Computed values

compound  symmetry  system  theory  energy relative to the unstrained structure [meV per atom]  average in-plane normal stress (+ tensile, − compressive) [GPa]
rocksalt barium monoselenide  No. 225  -0.75% biaxial strain in the (001) plane  MS2  1.340  -0.772